Computed values

1. CaZnSbF (space group P4/nmm, tetragonal): DFT-r2SCAN isochoric heat capacity C_V at T = 50 K 32.4 J/(mol K), isochoric heat capacity C_V at T = 100 K 66.0 J/(mol K), isochoric heat capacity C_V at T = 200 K 88.4 J/(mol K), isochoric heat capacity C_V at T = 298 K 94.4 J/(mol K), isochoric heat capacity C_V at T = 600 K 98.4 J/(mol K), isochoric heat capacity C_V at T = 1000 K 99.2 J/(mol K)
2. Sc6Rh7Al16 (space group Fm-3m): DFT-r2SCAN isochoric heat capacity C_V at T = 50 K 116 J/(mol K), isochoric heat capacity C_V at T = 100 K 339 J/(mol K), isochoric heat capacity C_V at T = 200 K 568 J/(mol K), isochoric heat capacity C_V at T = 298 K 647 J/(mol K), isochoric heat capacity C_V at T = 600 K 702 J/(mol K), isochoric heat capacity C_V at T = 1000 K 716 J/(mol K)